DFT results

With HSE06 + SOC, we obtain for p-type carriers in MgGeF₆ (R-3) (remark: The holes are so heavy that they may hop rather than move in bands, which the calculation assumes) a highest power factor over relaxation time (300 K) of 17 ×10¹⁰ W/(m K² s), a highest power factor over relaxation time (600 K) of 17 ×10¹⁰ W/(m K² s) and a highest power factor over relaxation time (900 K) of 16 ×10¹⁰ W/(m K² s).

Calculations on Ga₅AlP₅As (P3m1) with r2SCAN yield a formation energy of -0.53 eV per atom.

With r²SCAN+rVV10, we obtain for TlSrTbBr₆ (P-31c) an electron density of states mass of 2.7 m_e, an effective density of conduction states at 300 K of 1.1e+20 per cm³, a distance to the next conduction band of 0.04 eV, a hole mass of 0.79 m_e, a hole density of states mass of 0.76 m_e and an effective density of valence states at 300 K of 1.7e+19 per cm³.

With r2SCAN, we obtain for Ca₃Ni₂Sn₃ (Cmcm) a bulk modulus of 60 GPa.